Crystal & Space group & Theory & ρλ along the worst axis [×10⁻¹⁶ Ω m²] \\
\hline
Y3Zn2Al7 & R-3m & r2SCAN & 29.6 \\